Simulation summary

crystal  space group  theory  remark  energy of mixing from BaCd2As2 and SrCd2As2 in the P-3m1 structure [meV/atom]
BaSrCd4As4  C2/m  DFT-LDA  doubtful: it includes the strain energy of another functional's geometry  4.766